DFT results

L12 Ni₃Sn (space group No. 221)
functional: r2SCAN
plasma energy: 1.7 eV
root mean square Fermi speed: 0.14 ×10⁶ m/s
coupling weighted logarithmic mean phonon energy: 14 meV
coupling weighted root mean square phonon energy: 18 meV
lambda times mean square phonon energy: 32 meV²
phonon energy below which half of lambda lies: 17 meV

Co2FeN3 (space group Imm2), (010) surface
functional: r2SCAN
work function: 5.0 eV